First-principles data

| compound | space group | functional | remark | result |
|---|---|---|---|---|
| yttrium iron aluminum antimonide Y2Fe2AlSb | Amm2, No. 38 | GGA-PBEsol | - | volume of the unit cell (12 atoms) 231.3 Å³; volume per atom 19.28 Å³ |
| lithium oxide LiO2 | Immm, No. 71 | GGA-PBEsol | - | volume of the unit cell 107.6 Å³; number of formula units Z 4 |
| magnesium zinc oxide Mg3ZnO4 | P-43m, No. 215 | r²SCAN | - | volume of the unit cell 94.64 Å³; number of formula units Z 1 |
| Ba2SrSnHf4O12 | I4/mmm | GGA-PBE | - | volume of the unit cell (40 atoms) 578.4 Å³; volume per atom 14.46 Å³ |
| BaIr2P2 | I4/mmm | GGA-PBEsol | - | volume of the unit cell 194.3 Å³; number of atoms in the cell 10 |
| LiSn(NH2)3 | P2_1/c, No. 14 | r2SCAN+rVV10 | - | volume of the unit cell 462.9 Å³; number of formula units Z 4 |
| intermetallic FeRu4In5 | P4/mmm, No. 123 | SevenNet-l3i5 (machine-learned potential) | - | volume of the unit cell (10 atoms) 171.1 Å³ |
| tin germanide SnGe7 | Cm, No. 8 | CHGNet 0.3.0 (machine-learned potential) | - | volume of the unit cell 405.5 Å³; number of formula units Z 2 |
| intermetallic NbW8 | I4/mmm, No. 139 | r²SCAN | - | volume of the unit cell (Z = 2) 291.0 Å³; volume per atom 16.16 Å³ |
| tantalum nickel silicide TaNi2Si2 | I4/mmm, No. 139 | N12 | - | volume of the unit cell 126.8 Å³; number of formula units Z 2; volume per atom 12.68 Å³ |
| Ti | Im-3m | SCAN | - | volume of the unit cell 34.09 Å³; number of atoms in the cell 2; volume per atom 17.05 Å³ |
| TiBC | P63/mmc | PET-OMat-S (machine-learned potential) | - | volume of the unit cell 48.63 Å³; number of atoms in the cell 6 |
| Fe2Co2Pd4As3P | Fmm2 | HSE | - | volume of the unit cell (48 atoms) 634.6 Å³; volume per atom 13.22 Å³ |
| lanthanum yttrium gold silicide LaYAuSi3 | Fmmm, No. 69 | r²SCAN | - | volume of the unit cell (Z = 8) 1019 Å³ |
| Ba2H3NSe6 | P-62m, No. 189 | GGA-PBEsol | - | volume of the unit cell 280.2 Å³; number of atoms in the cell 12 |
| HgPbSn2S3Se | Pm, No. 6 | GGA-PBEsol | - | volume of the unit cell 196.3 Å³; number of formula units Z 1; volume per atom 24.53 Å³ |
| copper hafnium zirconium arsenide Cu6Hf2ZrAs6 | P-31m, No. 162 | PET-MAD-S 1.6 (machine-learned potential) | - | volume of the unit cell 253.9 Å³; number of atoms in the cell 15 |
| In2Ga2AlAs2Sb3 | Cm | GAM | - | volume of the unit cell (20 atoms) 620.9 Å³ |
| samarium indium sulfide SmInS3 | Pnma, No. 62 | r²SCAN | - | volume of the unit cell 422.8 Å³; number of formula units Z 4; volume per atom 21.14 Å³ |
| intermetallic ScFe5 | P6/mmm, No. 191 | r²SCAN | doubtful | volume of the unit cell (Z = 1) 83.60 Å³; volume per atom 13.93 Å³ |
| intermetallic AuGa | Pnma, No. 62 | r²SCAN | - | volume of the unit cell 141.9 Å³; number of atoms in the cell 8; volume per atom 17.74 Å³ |
| Au4In7Sb | P-43m | HSE | - | volume of the unit cell 290.3 Å³; number of formula units Z 1; volume per atom 24.19 Å³ |
| intermetallic Zr3Sn | Cmcm, No. 63 | r2SCAN+SOC | - | volume of the unit cell (Z = 4) 356.4 Å³ |
| NaFe4N4 | I4/m | r²SCAN | - | volume of the unit cell 203.9 Å³; number of atoms in the cell 18; volume per atom 11.33 Å³ |
| NaBSe2 | I-42d, No. 122 | vdW-DF-C09 | - | volume of the unit cell (16 atoms) 316.2 Å³; volume per atom 19.76 Å³ |
| Cu2CdO4 | P2/c | r2SCAN+rVV10 | - | volume of the unit cell (Z = 2) 168.3 Å³ |
| Pb2YSbO6 | C2/c, No. 15 | HSE | - | volume of the unit cell (Z = 4) 578.4 Å³ |
| Bi2TaSbO8 | Cm, No. 8 | GGA-PBEsol | - | volume of the unit cell (24 atoms) 326.1 Å³ |
| cadmium tin sulfide Cd4SnS5 | I4/mmm, No. 139 | r²SCAN | - | volume of the unit cell (20 atoms) 421.6 Å³ |
| ZrAs | Pnma | GGA-PBE | - | volume of the unit cell (8 atoms) 155.0 Å³; volume per atom 19.38 Å³ |
| TiSn | P63/mmc | vdW-DF-C09 | - | volume of the unit cell 87.55 Å³; number of atoms in the cell 4; volume per atom 21.89 Å³ |
| lutetium magnesium hafnium nitride Lu2MgHfN4 | I4/mmm, No. 139 | r²SCAN | - | volume of the unit cell (Z = 2) 197.1 Å³ |